Calculated properties

La2TiVO6 (lanthanum titanium vanadium oxide) in P2_1/c was studied in r²SCAN, where its formation energy from the elements equals -3.43 eV per atom.

The (V_{Hf} + V_{O}) complex in ferroelectric orthorhombic hafnium oxide was studied in HSE (remark: v_Hf–v_O(-6) may not be converged), where its magnetic moment (q = -6) equals 0 Bohr magnetons.

PtAuAs2 in P-3m1 was studied in RPA@r2SCAN, where its formation energy from the elements equals -0.04 eV per atom.

Sc3SbTe3 in I4_132 (at 300 K) was studied in r2SCAN+rVV10, where its third-order force as a percentage of the second-order force for classical thermal displacements equals 20, its four-phonon share of heat-carrying phonon scattering in per cent equals 6 and its percentage of lattice thermal conductivity from wave-like tunnelling equals 10.

Zr2TiCo6P6 (zirconium titanium cobalt phosphide) in Fmmm was studied in r²SCAN, where its net magnetic moment μ equals 0.27 μ_B/atom.

Within GW (G₀W₀@r2SCAN), InCu3Se2 (indium copper selenide) in C2/m is found to have a calculated min. direct gap of 0.514 eV.

Within r²SCAN, RbLiHg2F8 in P-1 is found to have an E_hull of 41 meV/atom, an E_coh per atom of 2.73 eV per atom, a mass per unit volume of 5.49 g/cc and a formation energy per atom including spin-orbit coupling of -1.886 eV per atom.

lithium hexafluoroplumbate in P-31m was studied in HSE, where its calculated minimum direct energy gap equals 5.46 eV, its calculated band gap with SOC equals 5.39 eV and its calculated smallest same-k valence-to-conduction gap with SOC equals 5.48 eV.

Within PBEsol+DMFT, intermetallic Pd6AlIn in Fm-3m is found to have a calculated energy band gap of 0.00 eV.

Within r²SCAN, intermetallic Hf5PdZn4 in P4/mmm is found to have a calculated energy band gap of 0.00 eV.

Within r2SCAN with HSE06 band edges, an Y_{Sr} center in strontium yttrium oxide in Pnma (remark: further charges may be stable) is found to have an unpaired electron number in the q = +1 state of 0.00 and an unpaired electron number in the q = 0 state of 1.

Within r²SCAN, BeZnGe2As4 in I-4 (-0.5% uniaxial strain along [110]) is found to have an E_strain of 0.214 meV/atom and a uniaxial tensile stress (negative in compression) of -0.652 GPa.